Simulation summary

* Pmc21 AlGaN2(010) [wurtzite (10-10)] on Pnma CaH2(001): r2SCAN+rVV10 work of separation W_sep 1.80 J/m^2, shortest nearest-neighbor distance across the interface 1.63 Å, interface dipole potential 1.06 eV
* Mg1 Na2 Si1 (space group No. 129): HSE06+D3 enthalpy of formation -0.10 eV per atom
* ordered In₀.₈₇₅Al₀.₁₂₅Sb (space group No. 216), (110)-oriented surface: HSE06, as a correction to r2SCAN+rVV10 surface ionisation energy calculated with HSE06 4.85 eV, E_vac − E_CBM (HSE06, most stable face) 4.00 eV
* O5 Pu1 V1 (space group No. 15): r2SCAN shifted to the HSE06 gap refractive index nb at 589 nm 2.22, refractive index along a* (λ = 589 nm) 2.32, refractive index for 589 nm light polarised parallel to the c-axis 2.71
* B2 H11 Li1 N2 (space group No. 14): r2SCAN+rVV10 hole effective mass along [001] 1.8 m_0, b-axis hole mass mh,b 5.8 m_0, mh* (⊥ bc plane) 29 m_0
* Ag(110)/BiFeO₃(112̄0): r2SCAN+rVV10 shortest nearest-neighbor distance across the interface 2.27 Å
* Bi1 In1 Pt2 (space group No. 187): r²SCAN density 13.75 g/cm3, ΔE vs. competing phases 10 meV atom⁻¹, crystal binding energy relative to isolated atoms 4.47 eV per atom, N(EF) 0.40 per eV per atom
* Ir1 O6 Sr1 Ti1 (space group No. 149): r2SCAN and HSE06 static k value 26.3
* Cl6 In1 K1 Sr1 (space group No. 163): r2SCAN+rVV10 energy offset between the first and second valence bands 0.00 eV
* GdCo3O6 (space group C2/m): HSE computed band gap Eg 4.11 eV
* KY3ThCoNi2C9 (space group Pc): r²SCAN (remark: the crystal is unstable) −ΔE for reaction with Mg(s) 0.10 eV per Mg atom
* Co1 Ge1 Ir1 Mn1 (space group No. 216), under 6 GPa: PET-OMat-S (machine-learned potential) (remark: without LO-TO splitting) highest-frequency Γ mode without LO–TO splitting 254 cm⁻¹
* BaScTe3 (space group C2/m): r2SCAN+rVV10 shifted to the HSE06 gap zero-frequency electronic refractive index 3.00, high-frequency dielectric constant 8.97, RI at 589 nm 3.75, long-wavelength refractive-index anisotropy 0.703, Δn at 589 nm 1.225, E_onset (direct absorption, α = 1/μm) 1.75 eV
* amorphous Zr₀.₈Mg₀.₁₂Sr₀.₀₈O₁.₃₈N₀.₂₈: r2SCAN+rVV10 (remark: a learned potential made the glass) electronic dielectric constant 4.88, static relative permittivity 23.2
* Ga1 Pt1 Si1 (space group No. 129): r²SCAN density of states at the Fermi level with spin-orbit coupling 0.31 per eV per atom
* Bi2 Ca1 Cu2 O4 Te2 (space group No. 139): r2SCAN+rVV10 magnitude of the Bi quadrupole coupling constant 278 MHz, highest zero-field quadrupole resonance frequency of the Bi nuclei 46.3 MHz, Vzz(Cu) 1.22 ×10²¹ V/m², EFG asymmetry parameter η at the Cu site 0.00, magnitude of the Cu quadrupole coupling constant 6.47 MHz, highest zero-field quadrupole resonance frequency of the Cu nuclei 3.24 MHz